{"formula": "C10H12N2O8S2", "sg": "P-1", "xc": "r2SCAN+rVV10 shifted to the HSE06 gap", "photon energy at which the direct absorption coefficient reaches 1 μm⁻¹ [eV]": 5.26, "computed onset–gap separation (E_onset − E_gap) [eV]": 0.20, "photon energy at which the direct absorption coefficient reaches 10 μm⁻¹ [eV]": 5.60, "α_direct at λ = 589 nm [per μm]": 0.00, "ideal solar cell efficiency for a 0.5 μm thick absorber with direct absorption only [%]": 0.0}
{"formula": "BaO3Pd", "sg": "C2/m, No. 12", "xc": "r2SCAN shifted to the HSE06 gap", "photon energy at which the direct absorption coefficient reaches 1 μm⁻¹ [eV]": 3.67, "computed onset–gap separation (E_onset − E_gap) [eV]": 0.46, "photon energy at which the direct absorption coefficient reaches 10 μm⁻¹ [eV]": 3.94, "α_direct at λ = 589 nm [per μm]": 0.00, "ideal solar cell efficiency for a 0.5 μm thick absorber with direct absorption only [%]": 0.7}
{"formula": "Ag2ZnP2O7", "sg": "P42/mnm", "xc": "r2SCAN shifted to the HSE06 gap", "photon energy at which the direct absorption coefficient reaches 1 μm⁻¹ [eV]": 4.89, "computed onset–gap separation (E_onset − E_gap) [eV]": 0.85, "photon energy at which the direct absorption coefficient reaches 10 μm⁻¹ [eV]": 6.86, "α_direct at λ = 589 nm [per μm]": 0.00, "ideal solar cell efficiency for a 0.5 μm thick absorber with direct absorption only [%]": 0.0}
{"formula": "AgCuO4V", "sg": "Pnma, No. 62", "xc": "r2SCAN shifted to the HSE06 gap", "photon energy at which the direct absorption coefficient reaches 1 μm⁻¹ [eV]": 3.01, "computed onset–gap separation (E_onset − E_gap) [eV]": 0.04, "photon energy at which the direct absorption coefficient reaches 10 μm⁻¹ [eV]": 3.09, "α_direct at λ = 589 nm [per μm]": 0.00, "ideal solar cell efficiency for a 0.5 μm thick absorber with direct absorption only [%]": 4.4}
{"formula": "CoF6SbTl", "sg": "P3, No. 143", "xc": "r2SCAN+U shifted to the HSE06 gap", "photon energy at which the direct absorption coefficient reaches 1 μm⁻¹ [eV]": 4.84, "computed onset–gap separation (E_onset − E_gap) [eV]": 0.03, "photon energy at which the direct absorption coefficient reaches 10 μm⁻¹ [eV]": 5.73, "α_direct at λ = 589 nm [per μm]": 0.00, "ideal solar cell efficiency for a 0.5 μm thick absorber with direct absorption only [%]": 0.0}
{"formula": "BaF7Sb", "sg": "P2_1/c, No. 14", "xc": "r2SCAN shifted to the HSE06 gap", "photon energy at which the direct absorption coefficient reaches 1 μm⁻¹ [eV]": 5.55, "computed onset–gap separation (E_onset − E_gap) [eV]": 0.38, "photon energy at which the direct absorption coefficient reaches 10 μm⁻¹ [eV]": 8.37, "α_direct at λ = 589 nm [per μm]": 0.00, "ideal solar cell efficiency for a 0.5 μm thick absorber with direct absorption only [%]": 0.0}
{"formula": "chromium(III) sulfate", "sg": "P2_1/c, No. 14", "xc": "r2SCAN+U shifted to the HSE06 gap", "photon energy at which the direct absorption coefficient reaches 1 μm⁻¹ [eV]": 4.79, "computed onset–gap separation (E_onset − E_gap) [eV]": 0.04, "photon energy at which the direct absorption coefficient reaches 10 μm⁻¹ [eV]": 4.94, "α_direct at λ = 589 nm [per μm]": 0.00, "ideal solar cell efficiency for a 0.5 μm thick absorber with direct absorption only [%]": 0.0}
{"formula": "C14H14O2", "sg": "P-1, No. 2", "xc": "r2SCAN+rVV10 shifted to the HSE06 gap", "photon energy at which the direct absorption coefficient reaches 1 μm⁻¹ [eV]": 4.81, "computed onset–gap separation (E_onset − E_gap) [eV]": 0.00, "photon energy at which the direct absorption coefficient reaches 10 μm⁻¹ [eV]": 5.25, "α_direct at λ = 589 nm [per μm]": 0.00, "ideal solar cell efficiency for a 0.5 μm thick absorber with direct absorption only [%]": 0.0}
{"formula": "CuGa2GeO6", "sg": "P1, No. 1", "xc": "r2SCAN shifted to the HSE06 gap", "photon energy at which the direct absorption coefficient reaches 1 μm⁻¹ [eV]": 3.84, "computed onset–gap separation (E_onset − E_gap) [eV]": 0.16, "photon energy at which the direct absorption coefficient reaches 10 μm⁻¹ [eV]": 3.97, "α_direct at λ = 589 nm [per μm]": 0.00, "ideal solar cell efficiency for a 0.5 μm thick absorber with direct absorption only [%]": 0.2}
{"formula": "beta-sodium manganese pyrophosphate", "xc": "r2SCAN+U shifted to the HSE06 gap", "photon energy at which the direct absorption coefficient reaches 1 μm⁻¹ [eV]": 6.17, "computed onset–gap separation (E_onset − E_gap) [eV]": 1.37, "photon energy at which the direct absorption coefficient reaches 10 μm⁻¹ [eV]": 7.98, "α_direct at λ = 589 nm [per μm]": 0.00, "ideal solar cell efficiency for a 0.5 μm thick absorber with direct absorption only [%]": 0.0}
{"formula": "C28H28N2NiO2S4", "sg": "P-1, No. 2", "xc": "r2SCAN+rVV10 shifted to the HSE06 gap", "photon energy at which the direct absorption coefficient reaches 1 μm⁻¹ [eV]": 3.97, "computed onset–gap separation (E_onset − E_gap) [eV]": 0.91, "photon energy at which the direct absorption coefficient reaches 10 μm⁻¹ [eV]": 4.42, "α_direct at λ = 589 nm [per μm]": 0.00, "ideal solar cell efficiency for a 0.5 μm thick absorber with direct absorption only [%]": 0.5}